Calculated properties

Calculations on a neutral tin monovacancy (site 1 of 3) in In₂Sn₃S₇ in P2₁/m (supercell of 48 atoms) with HISS yield a computed energy gap between occupied and unoccupied states of 0.710 eV. Calculations on HfO₂ in C2/m with r2SCAN (remark: doubtful: two programs disagree under PBEsol) yield an isotropically averaged linear thermal expansion coefficient (TEC) at 300 K of 1.062 ×10⁻⁶ K⁻¹. When HfO2 (monoclinic, P21/c) is measured, the linear thermal expansion coefficient is 6.4 10⁻⁶/K (ceramic, mean up to the stated temperature). Calculations on RuIn₃ in P4₂/mnm (+2.4% (110) biaxial strain) with r2SCAN yield a computed min. direct gap of 0.526 eV. Calculations on dilute yttrium incorporated on the tantalum sublattice in TaN in P-62m with r2SCAN (remark: with a chemical potential of -1.69 eV for the replaced atom) yield a ΔH_sol (elemental solute reference) of -1.99 eV. Calculations on CaGe2P2 in R-3m with r2SCAN+rVV10 yield a cell volume per atom of 20.4 Å3/atom. Calculations on Hf₃Ti₃GeSi₂ in P-62m with r2SCAN yield an elastic constant C11 of 280 GPa, an elastic constant C12 of 77.8 GPa, an elastic constant C13 of 106 GPa, an elastic constant C33 of 208 GPa and an elastic constant C44 of 116 GPa. Calculations on Cu₈SeO₃ in F-43m with MACE-MPA-0+D3(BJ) (machine-learned potential) (remark: doubtful: the cell and its end members may not have kept one structure) yield an energy of mixing ΔE_mix (reference states: Cu₂O and Cu₂Se, both in space group Pn-3m) of 104.8 meV atom⁻¹. With LDA, we obtain for CrPt₆Pb in P4/mmm (remark: doubtful: it includes the strain energy of another functional's geometry) a formation energy per atom of -0.10 eV atom⁻¹. Calculations on Sc₂HfPt₃Ge₃ in Amm2 with r2SCAN yield a 3d-projected electron count per Sc site in the occupied bands of 1.9, a barycentre of the filled part of the Sc 3d band referenced to the Fermi energy of -2.49 eV, a 5d-projected electron count per Hf site in the occupied bands of 3.1, a barycentre of the filled part of the Hf 5d band referenced to the Fermi energy of -2.86 eV, a 5d-projected electron count per Pt site in the occupied bands of 9.0 and a barycentre of the filled part of the Pt 5d band referenced to the Fermi energy of -4.09 eV. With r2SCAN+rVV10, we obtain for K₂PdBr₂Cl₄ in I4/mmm a distance between the nearest palladium and chlorine atoms of 2.33 Å, a distance between the nearest palladium and bromine atoms of 2.47 Å and a distance between the nearest potassium and bromine atoms of 3.48 Å. Calculations on ScRu₃Ga₂ in P-3m1 with r2SCAN yield a plasma frequency of 4.20 eV, a Fermi-surface rms average of vF of 3.76 ×10⁵ m/s, a λ × ρ0 of 11.4 ×10⁻¹⁶ Ω m², an ωp,min of 3.22 eV, a maximum plasma energy ħω_p of 4.61 eV and a figure of merit ρλ along the optimal transport axis of 9.55 ×10⁻¹⁶ Ω m². With r2SCAN+U, we obtain for Eu2ZnNiO6 in P21/c a formation energy relative to the convex hull of 27 meV atom⁻¹ and a volumetric mass density of 7.90 g/cm^3. With HSE06, we obtain for LiLa₂O₃H in Immm a computed band-gap energy of 3.18 eV. With MS0, we obtain for C2Cl4N3P in Cmcm (at 1.5 GPa) (remark: doubtful) a CBM effective mass of 3.44 m0. With r2SCAN, we obtain for LaInGa in Imma an avg. Im ε_inter for λ from 800 to 2500 nm of 19. With r2SCAN, we obtain for Y₂Ni₃GaGe₄ in P-4m2 a Poisson ratio of 0.35, a volumetric mass density of 7.26 g/cm^3 and a bulk modulus of elasticity of 120 GPa. With optB86b-vdW, we obtain for Ba₂Cl₃Br in P-3m1 a mh* (harmonic average over directions) of 1.081 m0. Calculations on K3MgH5 in I4/mcm with HSE06 yield a computed lowest direct bandgap of 4.50 eV and a computed electronic band gap Eg with SOC included of 4.43 eV. With r2SCAN, we obtain for Ir₅ZnIn₂B₂ in P4/mbm a distance between the nearest iridium and boron atoms of 2.17 Å, a distance between the nearest iridium and zinc atoms of 2.63 Å and a distance between the nearest indium and boron atoms of 2.65 Å. Calculations on Rb₂CdSbH in P2₁/m with r2SCAN+rVV10 yield a 5p-projected electron count per Sb site in the occupied bands of 4.6, a Sb 5p-band center vs. VBM (occupied states) of -0.79 eV, a 1s-projected electron count per H site in the occupied bands of 1.6 and a H 1s-band center vs. VBM (occupied states) of -3.28 eV. Calculations on C16H19NO2S in P-1 with HSE06 yield a computed band-gap energy of 4.34 eV. Calculations on a beryllium-on-magnesium antisite defect in MgBeS₂ in I-42d with r2SCAN with HSE06 band edges yield an emission linewidth at 300 K for electron capture by the +1 charge state of 0.62 eV. With DD-r2SCANH, we obtain for In₂Al₂PAs₃ in P-4m2 a computed min. direct gap of 1.917 eV. Calculations on a native lanthanum interstitial in t-LaVO₄ with r2SCAN with HSE06 band edges (remark: further charges may be stable) yield a (2+/3+) CTL above the VBM of 3.02 eV, a (2+/3+) CTL below the CBM of 1.57 eV, a (1+/2+) CTL above the VBM of 4.07 eV and a (1+/2+) CTL below the CBM of 0.51 eV. With r2SCAN+U, we obtain for Co₂O₃ in R-3 a CBM effective mass of 1.80 m0. With r2SCAN+U+rVV10, we obtain for CoC8O4F4·4H2O in P-1 an opposite-spin valence band edge below the VBM of 0.14 eV and an absolute difference between majority- and minority-spin CBM energies of 0.00 eV. With r2SCANh, we obtain for Ag₂₃Au(PO₄)₈ in I-4 a cell volume per atom of 13.6 Å3/atom. Calculations on Cs₂K₄I₅Br in Amm2 with PET-OMat-S (machine-learned potential) yield a formation energy per atom of -1.64 eV atom⁻¹. Calculations on the Mössbauer hyperfine parameters of 119Sn in Pd₆Sn₂Ge in P-62m with r2SCAN yield a δ(Sn) relative to CaSnO₃ or SnO₂ of 1.62 mm/s, a quadrupole splitting ΔEQ of Sn of -1.00 mm/s, an electric field gradient (EFG) Vzz at tin nuclei of 12.1 ×10²¹ V/m² and an asymmetry parameter η of the Sn EFG tensor of 0.00. With r2SCAN+U+rVV10, we obtain for KTl₂VCl₆ in R-3 an electric field gradient (EFG) Vzz at vanadium nuclei of 7.41 ×10²¹ V/m², an asymmetry parameter η of the V EFG tensor of 0.00, a magnitude of the V quadrupole coupling constant of 9.31 MHz, a highest-frequency V NQR line of 2.00 MHz, an electric field gradient (EFG) Vzz at chlorine nuclei of 7.66 ×10²¹ V/m² and an asymmetry parameter η of the Cl EFG tensor of 0.50. With r2SCAN+U, we obtain for a (101)-oriented surface of Ti₂O₃ in Immm (top layer Ti, then O) a surface energy γ of 1.29 J m⁻². Calculations on BaMg₂As₂ in Fddd with r2SCAN+rVV10 yield a distance between the nearest magnesium and arsenic atoms of 2.60 Å and a distance between the nearest barium and arsenic atoms of 3.28 Å.